When PuFeH₈ in Fm3̄m is calculated with DFT (r2SCAN), the unit cell volume (Z = 4) is 265.2 Å³. When BaAg₂Sn₂ in I4/mmm is calculated with hybrid DFT (HSE06), the unit cell volume (Z = 2) is 272.1 Å³. When SrPtSi₃ in I4mm is calculated with DFT (r2SCAN), the unit cell volume is 185.2 Å³ and the number of formula units Z is 2. When Lu₃MnPd₄ in Im3̄m is calculated with DFT (r2SCAN), the unit cell volume (Z = 2) is 299.5 Å³. We ran DFT (LDA) on ScYAlN₃ in P3m1 and found that its unit cell volume (6 atoms) is 65.56 Å³. When La2Pt4GeAs3 in P-4m2 is calculated with DFT (r2SCAN), the unit cell volume is 196.8 Å³ and the number of atoms in the cell is 10. When Mg₂GeO₄ in P3̄m1 is calculated with rigid-ion Morse (force field), the unit cell volume (14 atoms) is 159.6 Å³. When CaLaPd4Ga2 in P-6m2 is calculated with DFT (PBEsol), the unit cell volume is 154.8 Å³, the number of formula units Z is 1 and the volume per atom is 19.35 Å³. When Ca2Zr3S8 in R-3m is calculated with DFT (PBEsol), the unit cell volume (hexagonal axes, Z = 3) is 918.8 Å³. When ordered Ge₀.₇Si₀.₃ in R3m is calculated with DFT (PBE), the unit cell volume (hexagonal axes) is 684.3 Å³ and the number of atoms in the cell is 30. When C₆H₁₄Fe₂N₄O₄Se₂ in P1̄ is calculated with r2SCAN+rVV10, the unit cell volume is 340.3 Å³ and the number of formula units Z is 1. When Y₃GaN in Pm3̄m is calculated with DFT (r2SCAN), the unit cell volume is 106.2 Å³, the number of atoms in the cell is 5 and the volume per atom is 21.25 Å³.